First-principles data

According to PBEsol, TlInS (space group Cmcm, no. 63) ((001) biaxial strain, ε = -0.8%) has a volume of 26.3 Å³ per atom.